Formula, Space group, Functional, Total magnetic moment [μB/formula unit]
ScMoO4, P-1, r2SCAN, 0.00